Crystal & Space group & Theory & Result \\
\hline
Ti$_{4}$SiCN & Cmc2$_{1}$ & LDA & volume of the conventional unit cell 330.9 Å³; number of formula units Z 4 \\
Pt$_{2}$Zn$_{3}$ & P6$_{3}$/mmc & PET-OMat-S (machine-learned potential) & volume of the conventional unit cell (Z = 2) 177.0 Å³; volume per atom 17.70 Å³ \\
Sn$_{3}$Ge$_{3}$Se$_{5}$Te & P4mm & r2SCAN & volume of the conventional unit cell 314.2 Å³; number of formula units Z 1 \\
HgCoV$_{3}$O$_{10}$ & C2/m & PBE+U & volume of the conventional unit cell (60 atoms) 957.6 Å³ \\
Zr$_{2}$ON$_{2}$ & C2/m & r2SCAN & volume of the conventional unit cell 365.4 Å³; number of atoms in the cell 30; volume per atom 12.18 Å³ \\
Sr$_{4}$Ga$_{2}$O$_{6}$Te & I4/mmm & r2SCAN+rVV10 & volume of the conventional unit cell 415.2 Å³; number of formula units Z 2 \\
LiZnN & F-43m & CHGNet 0.3.0 (machine-learned potential) & volume of the conventional unit cell (12 atoms) 119.5 Å³ \\
LaAuSn & P6$_{3}$mc & r2SCAN & volume of the conventional unit cell (Z = 2) 158.3 Å³ \\